α-cristobalite silicon(IV) oxide was studied in non-SCC DFTB (tight binding), where its unit cell volume equals 162.2 Å³ and its number of formula units Z equals 4.
α-AgGaO2 (space group R-3m) was studied in r²SCAN, where its unit cell volume (hexagonal axes, 12 atoms) equals 143.6 Å³ and its volume per atom equals 11.97 Å³.
Within r²SCAN, Al₃GaO₁₁PbPt₂ (space group P6₃mc) is found to have a unit cell volume (Z = 2) of 379.1 Å³.
CsInO₄RbY (space group P2/m) was studied in r²SCAN, where its unit cell volume (Z = 1) equals 136.3 Å³ and its volume per atom equals 17.03 Å³.
Within GGA-PBEsol, Mg2Ge3O8 (space group C2/m) is found to have a unit cell volume (26 atoms) of 271.5 Å³.
Within r²SCAN, zinc telluride (space group F4̄3m) is found to have a unit cell volume (8 atoms) of 228.6 Å³ and a volume per atom of 28.57 Å³.
Al₄CoFe (space group P4/mmm) was studied in r²SCAN (remark: doubtful), where its unit cell volume (Z = 1) equals 75.37 Å³ and its volume per atom equals 12.56 Å³.
MgCu2ZrO4 (space group P-6m2) was studied in PET-OMat-S (machine-learned potential), where its unit cell volume equals 99.84 Å³ and its number of formula units Z equals 1.
Within GGA-PBEsol, CoNi₂Y₃ (space group P4/mmm) is found to have a unit cell volume of 109.8 Å³ and a number of atoms in the cell of 6.
Cd₂SeTe (space group R3̄m) was studied in GGA-PBE, where its unit cell volume (hexagonal axes) equals 315.3 Å³, its number of formula units Z equals 3 and its volume per atom equals 26.28 Å³.
Within GGA-PBEsol, CdSeTe₃Zn₃ (space group P3m1) is found to have a unit cell volume of 223.8 Å³ and a number of formula units Z of 1.
Ir2Ag2AlAs (space group P4mm) was studied in PET-OMAD-S (machine-learned potential), where its unit cell volume (6 atoms) equals 99.57 Å³.